[r²SCAN+rVV10 and r²SCAN] CaMgP2Se6 (R3) (remark: signs depend on the cell's orientation): piezoelectric stress coefficient (e11) = 0.00 C/m², piezoelectric stress coefficient (e14) = 0.00 C/m², piezoelectric stress coefficient (e15) = 0.01 C/m², piezoelectric stress coefficient (e22) = -0.08 C/m², piezoelectric stress coefficient (e31) = -0.01 C/m², piezoelectric stress coefficient (e33) = -0.01 C/m²
[r²SCAN+rVV10 and r²SCAN] GeAsP (C2) (remark: signs depend on the cell's orientation): piezoelectric stress coefficient (e34) = 0.01 C/m², piezoelectric stress coefficient (e36) = -0.01 C/m²
[r²SCAN+rVV10 and r²SCAN] BaCaZnBi2 (Cmc21) (remark: signs depend on the cell's orientation): piezoelectric stress coefficient (e15) = 0.13 C/m², piezoelectric stress coefficient (e24) = 0.25 C/m², piezoelectric stress coefficient (e31) = 0.38 C/m², piezoelectric stress coefficient (e32) = 0.53 C/m², piezoelectric stress coefficient (e33) = -0.71 C/m²
[r²SCAN+U and HSE06] MgMn5O8 (I-4m2) (remark: signs depend on the cell's orientation): piezoelectric stress coefficient (e15) = -0.05 C/m², piezoelectric stress coefficient (e31) = 0.01 C/m²
[r²SCAN] SrScSi4N7 (P63mc) (remark: signs depend on the cell's orientation): piezoelectric stress coefficient (e15) = -0.01 C/m², piezoelectric stress coefficient (e31) = -0.13 C/m², piezoelectric stress coefficient (e33) = 0.17 C/m²
[r²SCAN+rVV10 and r²SCAN] SrS2O6 (R3) (remark: signs depend on the cell's orientation): piezoelectric stress coefficient (e11) = 0.00 C/m², piezoelectric stress coefficient (e14) = 0.00 C/m², piezoelectric stress coefficient (e15) = -0.01 C/m², piezoelectric stress coefficient (e22) = 0.14 C/m², piezoelectric stress coefficient (e31) = -0.03 C/m², piezoelectric stress coefficient (e33) = -0.08 C/m²
[r²SCAN] Ga3AsS3 (Cm) (remark: signs depend on the cell's orientation): piezoelectric stress coefficient (e11) = 0.05 C/m², piezoelectric stress coefficient (e12) = 0.14 C/m², piezoelectric stress coefficient (e13) = 0.00 C/m², piezoelectric stress coefficient (e15) = 0.07 C/m², piezoelectric stress coefficient (e24) = 0.26 C/m², piezoelectric stress coefficient (e26) = 0.19 C/m²
[r²SCAN] Zn2GeSiAs4 (I-4) (remark: signs depend on the cell's orientation): piezoelectric stress coefficient (e14) = -0.07 C/m², piezoelectric stress coefficient (e15) = 0.01 C/m², piezoelectric stress coefficient (e31) = -0.02 C/m², piezoelectric stress coefficient (e36) = -0.16 C/m²
[r²SCAN] Ba3B2N4 (P212121) (remark: signs depend on the cell's orientation): piezoelectric stress coefficient (e14) = -0.09 C/m², piezoelectric stress coefficient (e25) = -0.23 C/m², piezoelectric stress coefficient (e36) = -0.22 C/m²
[r²SCAN+rVV10 and r²SCAN] BaSrMgSbP (Cmc21) (remark: signs depend on the cell's orientation): piezoelectric stress coefficient (e15) = -0.02 C/m², piezoelectric stress coefficient (e24) = 0.42 C/m², piezoelectric stress coefficient (e31) = -0.19 C/m², piezoelectric stress coefficient (e32) = 0.65 C/m², piezoelectric stress coefficient (e33) = -0.17 C/m²